First-principles data

According to r²SCAN, the (10-11) surface of Mo3N2 [R-3m] (ending in N over Mo) has an outward relaxation of surface N atoms relative to the slab center of -0.17 Å.